r²SCAN+D3(BJ)-ATM+SOC run on Zr3Mo in Imma finished: unit cell volume (16 atoms) = 330.0 Å³
r²SCAN+U run on trigonal V₂LiNaCl₆ in P312 finished: unit cell volume (10 atoms) = 213.0 Å³
GGA-PBE run on cubic Co₂Li in Fd-3m finished: unit cell volume (24 atoms) = 302.6 Å³
r²SCAN+rVV10 run on orthorhombic CaCl2 in Pnnm finished: unit cell volume = 164.2 Å³, number of formula units Z = 2
r2SCAN meta-GGA run on Sr3Pd2Au in Cmmm finished: unit cell volume = 314.2 Å³, number of formula units Z = 2
r2SCAN meta-GGA run on MoNi3 in P63/mmc finished: unit cell volume (Z = 2) = 92.66 Å³
r²SCAN+rVV10 run on monoclinic Re₂Sc₂C₃ in C2/m finished: unit cell volume = 177.9 Å³, number of atoms in the cell = 14, volume per atom = 12.71 Å³
PET-OMAD-S (machine-learned potential) run on orthorhombic K₄Cu₂SbBi in Amm2 finished: unit cell volume = 514.2 Å³, number of formula units Z = 2
r2SCAN meta-GGA run on monoclinic Cd₂KRbAs₂ in C2/m finished: unit cell volume (12 atoms) = 372.4 Å³
GGA-PBEsol run on orthorhombic Tl₅P₃S₃ in Pmm2 finished: unit cell volume = 308.2 Å³, number of formula units Z = 1, volume per atom = 28.01 Å³
HSE06 hybrid DFT run on monoclinic GaCu₂Se₂S in Cc finished: unit cell volume (Z = 4) = 491.8 Å³, volume per atom = 20.49 Å³
r2SCAN meta-GGA run on monoclinic BaLiBO₃ in P2₁/c finished: unit cell volume (Z = 4) = 302.4 Å³